First-principles data

1. Pd6CdZn3 (P2_1/m): DFT-r2SCAN modulus of rigidity 51 GPa, Young's modulus 137 GPa
2. YMnIrSi2 (I-4m2): DFT-r2SCAN bulk modulus 149 GPa
3. Zn2GeAs4 (Pnma): DFT-r2SCAN band gap Eg neglecting spin-orbit coupling (r2SCAN) 0.64 eV
4. CaAg2Ge2 (P4/nmm): DFT-r2SCAN electric field gradient (EFG) Vzz at calcium nuclei 1.19 ×10²¹ V/m², asymmetry parameter of the electric field gradient at Ca 0.00, absolute value of the nuclear quadrupole coupling constant of calcium 1.18 MHz, highest zero-field quadrupole resonance frequency of the Ca nuclei 0.252 MHz
5. Ag2S2O7 (P-1): DFT-r2SCAN ratio of bulk to shear moduli (K/G) 3.98, longitudinal sound velocity 3.52 km s⁻¹, speed of sound (transverse waves) 1.53 km s⁻¹, average acoustic velocity 1.72 km s⁻¹, Debye temperature 218 K, lower limit of lattice thermal conductivity 0.66 W/m·K
6. KV3O6(SeO3)2 (P6_3): DFT-r2SCAN 3p orbital population per K atom (occupied states) 6.0, potassium 3p band centre (filled states only, valence band top at zero) -11.51 eV, 3d orbital population per V atom (occupied states) 2.9, vanadium 3d band centre (filled states only, valence band top at zero) -3.17 eV, 4p orbital population per Se atom (occupied states) 2.0, selenium 4p band centre (filled states only, valence band top at zero) -4.70 eV
7. Pd3Pt3Au2 (C2/m): DFT-r2SCAN density of states at the Fermi level 1.29 per eV per atom
8. Hf2(CN2)N2 (P-3m1), (0001)-oriented surface, N-terminated, with Hf beneath, from the bulk band edges: DFT-r2SCAN VBM depth below vacuum 6.63 eV
9. CaY3Mg6 (P2_1/m): DFT-r2SCAN (remark: metallic, and in good metals electrons carry most of the heat) ratio of bulk to shear moduli (K/G) 1.68, longitudinal sound velocity 5.01 km s⁻¹, speed of sound (transverse waves) 2.88 km s⁻¹, average acoustic velocity 3.20 km s⁻¹, Debye temperature 317 K, lower limit of lattice thermal conductivity 0.66 W/m·K
10. La2MgIr4As3 (P-4m2): DFT-r2SCAN single-crystal elastic constant C11 227 GPa, single-crystal elastic constant C12 108 GPa, single-crystal elastic constant C13 123 GPa, single-crystal elastic constant C33 181 GPa, single-crystal elastic constant C44 64.8 GPa, single-crystal elastic constant C66 78.0 GPa
11. Li2P2S6 (C2/m): DFT-r2SCAN dν/dP of the highest-wavenumber mode 5.0 cm-1/GPa, γi of the highest-frequency mode 0.14, minimum phonon Gruneisen parameter with a low-frequency cutoff of 50 cm-1 0.0, incompressibility 18 GPa
12. C7H2Ag2O6 (C2/c): r²SCAN+rVV10 electron effective mass in a direction tilted 6 degrees from the a axis 4.4 mₑ, electron effective mass at 6° from the normal to the ab plane 12 mₑ, effective electron mass in the b direction 28 mₑ
13. BaCa2Ga2 (C2/m): DFT-r2SCAN bulk modulus 27 GPa
14. Ho2Ir (Pnma): r²SCAN, from the Fermi surface average Drude plasma frequency 2.81 eV
15. ScPt2In (Fm-3m): DFT-r2SCAN (remark: has imaginary modes; without LO-TO splitting) top zone-centre optical mode 219 cm^-1
16. Ga3BP4 (Pmm2): QSGW calculated minimum vertical band gap 1.777 eV